Computed values

1. UPTe (space group I4/mmm): r²SCAN interband ε2 (3 eV) 13, interband ε2 (5 eV) 9.6
2. hafnium nickel silicide HfNiSi (space group Pnma): r²SCAN quadrupole coupling size (Ni) 8.22 MHz, highest NQR line (Ni) 4.67 MHz, field gradient Vzz (Si) 2.53 ×10²¹ V/m², field gradient's asymmetry (Si) 0.02
3. bismuth molybdenum oxide Bi10Mo3O24 (space group C2), Bi-site Ge: the study of a defect in HSE06 (with r²SCAN's lattice and size correction) defect's donor level by HSE06, below the conduction-band bottom 1.57 eV, defect's acceptor level by HSE06, above the valence-band top 2.42 eV, defect's deepest level by HSE06, from the nearer band edge 1.57 eV
4. La-Co compound La5Co4 (space group C2/m): r²SCAN resistivity times mean free path along worst axis 53.6 ×10⁻¹⁶ Ω m²
5. vanadium indium oxide VInO3 (space group R-3): r²SCAN lowest optical phonon at the zone centre (negative if imaginary) 139.1 cm⁻¹
6. rubidium potassium platinum phosphide RbKPtP2 (space group Cmcm): r²SCAN+rVV10 hole mass (along c) 0.14 m_e, hole mass (along a) 34 m_e
7. Pd-Sn-Bi compound Pd15Sn4Bi (space group P4/mmm): r²SCAN states at the Fermi level per eV per atom of its element (Pd 4d) 0.13, states at the Fermi level per eV per atom of its element (Sn 5s) 0.021, states at the Fermi level per eV per atom of its element (Sn 5p) 0.17, states at the Fermi level per eV per atom of its element (Bi 6s) 0.053, states at the Fermi level per eV per atom of its element (Bi 6p) 0.43
8. Pd6AuAl2 (space group Fmmm): r²SCAN field gradient Vzz (Al) -0.63 ×10²¹ V/m², field gradient's asymmetry (Al) 0.23, quadrupole coupling size (Al) 2.24 MHz, highest NQR line (Al) 0.665 MHz
9. SnTe (tin(II) telluride) (space group Pnma), Sn-on-Te antisite: r²SCAN+rVV10 with HSE06 band edges transition level above valence band (0/-1) 0.25 eV, transition level below conduction band (0/-1) 0.22 eV, transition level above valence band (-1/-2) 0.35 eV, transition level below conduction band (-1/-2) 0.12 eV
10. skutterudite Sn3Ir2Te3: r²SCAN+rVV10 and r²SCAN electron Frohlich coupling 0.224, electron polaron binding 4.5 meV, electron polaron mass 0.26 m_e, hole Frohlich coupling 0.155, hole polaron binding 3.1 meV, hole polaron mass 0.12 m_e
11. Se (selenium) (space group C222_1): r²SCAN+rVV10 hole mass (along c) 0.76 m_e, hole mass (along a) 0.93 m_e, hole mass (along b) 1.2 m_e [expt.: Se (trigonal, P3121): hole mass = 1.4 m_e (density-of-states)]
12. Ti2AsH (space group Cmcm): r²SCAN shear modulus 69 GPa, Young's modulus 179 GPa
13. Cu-Ag-Au compound Cu2Ag3Au2 (space group Cmmm): r²SCAN permittivity at 633 nm (ε1) -13, permittivity at 633 nm (ε2) 6.5
14. CdGeAsP (space group I212121): r²SCAN elastic constant (C11) 99.3 GPa, elastic constant (C12) 49.8 GPa, elastic constant (C13) 52.9 GPa, elastic constant (C22) 104 GPa, elastic constant (C23) 53.3 GPa, elastic constant (C33) 90.5 GPa
15. Tl2CaCl3F (space group Immm): r²SCAN+rVV10 nearest neighbours (Ca–F) 2.15 Å, nearest neighbours (Ca–Cl) 2.65 Å, nearest neighbours (Tl–Cl) 3.07 Å
16. cesium copper sulfide CsCuS4 (space group P2_12_12_1), (011) slab, outermost layer Cs, subsurface S, from the bulk band edges: HSE06 surface ionization energy 4.55 eV